Calculated properties

amorphous Al67Si16Ba12Sr5 oxide by r²SCAN+rVV10 (remark: a learned potential made the glass) -> electronic dielectric constant 2.71, static dielectric constant 8.76
melt-quenched amorphous lanthanum strontium oxide (La0.64Sr0.36O1.32) by r²SCAN+rVV10 (remark: a learned potential made the glass) -> electronic dielectric constant 3.89, static dielectric constant 20.6
melt-quenched amorphous silicon yttrium aluminum oxide (Si0.65Y0.24Al0.11O1.825) by r²SCAN+rVV10 (remark: a learned potential made the glass) -> electronic dielectric constant 2.64, static dielectric constant 7.27
amorphous Zr48Si26Hf17La9 oxide by r²SCAN+rVV10 (remark: a learned potential made the glass) -> electronic dielectric constant 3.94, static dielectric constant 16.7
melt-quenched amorphous boron germanium silicon oxide (B0.44Ge0.36Si0.2O1.78) by r²SCAN+rVV10 (remark: a learned potential made the glass) -> electronic dielectric constant 2.30, static dielectric constant 4.25
melt-quenched amorphous Si35.6Zr1.9O37.5N25 by r²SCAN+rVV10 (remark: a learned potential made the glass; the cells have voids) -> electronic dielectric constant 2.98, static dielectric constant 6.05
amorphous Si86Ge14 oxide by r²SCAN+rVV10 (remark: a learned potential made the glass) -> electronic dielectric constant 2.25, static dielectric constant 4.15
melt-quenched amorphous lanthanum aluminum titanium niobium oxide (La0.59Al0.22Ti0.11Nb0.08O1.635) by r²SCAN+rVV10 (remark: a learned potential made the glass) -> electronic dielectric constant 4.04, static dielectric constant 21.7